First-principles data

With r²SCAN, we obtain for Sn₂Ge₉Si in P3m1 a unit cell volume (Z = 1) of 294.9 Å³ and a volume per atom of 24.57 Å³.

Calculations on Cu2AlInSe4 in I-4 with GGA-PBEsol yield a unit cell volume of 361.7 Å³ and a number of formula units Z of 2.

With r²SCAN, we obtain for Zr₄Ti₂In₃N₃ in C2/c a unit cell volume of 788.2 Å³, a number of atoms in the cell of 48 and a volume per atom of 16.42 Å³.

Calculations on BiOF in Pbcm with HSE yield a unit cell volume (Z = 4) of 180.2 Å³.

Calculations on Rb₇NbAs₄ in Pmn2₁ with r2SCAN+rVV10 yield a unit cell volume (24 atoms) of 849.8 Å³.

Calculations on Al₂AsSb in P4̄m2 with r²SCAN yield a unit cell volume of 104.2 Å³ and a number of formula units Z of 1.

Calculations on AlB2-type LuB₂ in P6/mmm with PBE0 yield a unit cell volume of 33.60 Å³ and a number of formula units Z of 1.

With GGA-PBEsol, we obtain for LaHgSbS in R3̄m a unit cell volume (hexagonal axes, 24 atoms) of 669.6 Å³.

Calculations on zinc-blende SnGe with GGA-PBEsol yield a unit cell volume of 228.1 Å³, a number of formula units Z of 4 and a volume per atom of 28.51 Å³.

With rev-vdW-DF2, we obtain for CuNCO in Cmcm a unit cell volume (Z = 4) of 211.1 Å³.

With r2SCAN0, we obtain for Ca16Zr15WO48 in P-1 a unit cell volume (Z = 1) of 1014 Å³.

With r²SCAN, we obtain for TaNb₃As₂P₂ in Cm a unit cell volume of 267.0 Å³ and a number of formula units Z of 2.

With PET-MAD-S 1.6 (machine-learned potential), we obtain for Ga₂Al₄Sb₅As in Cm a unit cell volume (Z = 2) of 677.0 Å³.

Calculations on LiBaYICl₅ in P1 with PET-OMat-S (machine-learned potential) yield a unit cell volume of 286.4 Å³ and a number of formula units Z of 1.

Calculations on SiS₃ in P1̄ with r2SCAN+rVV10 yield a unit cell volume (64 atoms) of 1597 Å³ and a volume per atom of 24.95 Å³.

With r2SCAN+rVV10, we obtain for strontianite (SrCO₃) a unit cell volume (20 atoms) of 253.4 Å³.

Calculations on AgGaSTe in Cc with BEEF-vdW yield a unit cell volume of 435.3 Å³ and a number of formula units Z of 4.

Calculations on Sc₂AsS in R3̄m with r²SCAN yield a unit cell volume (hexagonal axes, Z = 3) of 229.5 Å³.

With r²SCAN, we obtain for BeIn2SiN4 in I-42m a unit cell volume (Z = 2) of 187.0 Å³.

Calculations on rhombohedral BiI₃ with r2SCAN+rVV10 yield a unit cell volume (hexagonal axes) of 1030 Å³ and a number of formula units Z of 6.

Calculations on wurtzite CdO with DFT-LDA yield a unit cell volume of 61.70 Å³ and a number of atoms in the cell of 4.

Calculations on Se2O in C2 with r2SCAN+D3(BJ) (remark: doubtful: it relaxed to a cell whose proportions differ from the given one's by over 8%) yield a unit cell volume (Z = 2) of 120.6 Å³.

With GGA-PBE, we obtain for Sr₅Ge₃ in I4/mcm a unit cell volume of 1064 Å³ and a number of atoms in the cell of 32.

With SevenNet-0 (machine-learned potential), we obtain for ZnSn₃Te₄ in Pm3̄m a unit cell volume (8 atoms) of 243.8 Å³.